DFT results

With r²SCAN, we obtain for the (113) surface plane of Ag1 Ca3 Sn3 (space group C2/m, no. 12) a workfunction of 3.8 eV.

Calculations on the (11-20) surface plane of Ga1 Sr1 Zn1 (space group P6_3/mmc, no. 194) (6.8 Å slab) with r2SCAN+SOC yield a workfunction of 3.3 eV.